DFT results

## Zr$_{6}$GaBi$_{2}$ (P-62m, No. 189)
DFT (PBEsol) results
unit cell volume (Z = 1): 199.1 Å³
volume per atom: 22.13 Å³

## AgBaTeF (P4/nmm)
r2SCAN meta-GGA results
unit cell volume: 200.6 Å³
number of atoms in the cell: 8

## Y2MgAl4TiO12 (Pm)
r2SCAN meta-GGA results
unit cell volume (Z = 1): 191.2 Å³
volume per atom: 9.560 Å³

## La$_{2}$GeSi (Pmc2$_{1}$, No. 26)
r²SCAN+SOC results
unit cell volume: 211.4 Å³
number of formula units Z: 2
volume per atom: 26.43 Å³

## TiMoRu$_{3}$Co$_{3}$ (P-4m2, No. 115)
BLYP results
unit cell volume (Z = 1): 108.1 Å³

## Co$_{8}$O$_{2}$(TeO$_{6}$)(AsO$_{4}$)$_{2}$ (P2$_{1}$/c, No. 14)
r²SCAN+U results
unit cell volume (Z = 2): 608.6 Å³

## ZrCu (P4/nmm, No. 129)
r2SCAN meta-GGA results
unit cell volume: 69.28 Å³
number of atoms in the cell: 4

## Dy$_{2}$Ge$_{2}$O$_{7}$ (C2/m, No. 12)
HSE06 hybrid DFT results
unit cell volume: 310.0 Å³
number of atoms in the cell: 22

## MgBe3Se4 (P-43m)
r²SCAN+rVV10 results
unit cell volume: 153.7 Å³
number of atoms in the cell: 8
volume per atom: 19.21 Å³

## Ta$_{2}$NbB$_{3}$S$_{2}$ (P3m1, No. 156)
r²SCAN+rVV10 results
unit cell volume (Z = 1): 108.6 Å³
volume per atom: 13.57 Å³

## La$_{3}$AuO$_{6}$ (P2/m, No. 10)
vdW-DF2 results
unit cell volume: 169.3 Å³
number of formula units Z: 1

## Pd
EAM (force field) results
unit cell volume: 58.88 Å³
number of atoms in the cell: 4